DFT results

1. ZnGe$_{0.125}$Ti$_{0.875}$O$_3$ [R$\bar{3}$], disordered solid solution: r2SCAN mixing energy 5.8 meV/atom, interaction parameter 0.266 eV per shared site, density 5.33 g/cm³, volume above Vegard's law 0.0 %